Computed values

Task: estimate the PBE0 result for AgAlSe2 (P3m1, No. 156) (+1.5% uniaxial strain along [1-100]).
Answer: theoretical minimum vertical band gap 2.674 eV, strain energy Es 1.118 meV/atom and σ_uniaxial (tensile > 0) 1.084 GPa
In experiments on unstrained AgAlSe2 (chalcopyrite, I-42d), the band gap is 2.55 eV.

Q: What does r2SCAN with HSE06 band edges give for the Sc_Cu defect in 2H-CuScO2 (P63/mmc, No. 194) (remark: further charges may be stable)?
A: The no. of unpaired e⁻ (charge +2) is 0.00, the no. of unpaired e⁻ (charge +1) is 1, the no. of unpaired e⁻ (charge 0) is 0.00, the no. of unpaired e⁻ (charge -1) is 1, the no. of unpaired e⁻ (charge -2) is 0.00 and the no. of unpaired e⁻ (charge -4) is 0.00.

Q: What does r2SCAN with spin–orbit coupling give for holes in Cu2GeSe3 (Cc, No. 9) (remark: The undoped crystal's own electrons and holes change the coefficient by 10 μV/K or more up to 10¹⁹ per cm³ at 300 K, up to 10²⁰ at 600 K and up to 10²⁰ at 900 K, and the second set's often at heavier doping and lower temperature too. Those values, of which some even have their sign reversed, hang on the gap, and on giving electrons and holes the same relaxation time. r2SCAN usually makes a gap too narrow. HSE06 gives these bands a gap of 0.42 eV)?
A: The maximum PF/τ at 300 K is 12 ×10¹⁰ W/(m K² s), the maximum PF/τ at 600 K is 34 ×10¹⁰ W/(m K² s) and the maximum PF/τ at 900 K is 51 ×10¹⁰ W/(m K² s).

Task: estimate the r2SCAN+rVV10 result for C12H9Cl2CuN3S (Cc, No. 9).
Answer: volume 10.9 Å3/atom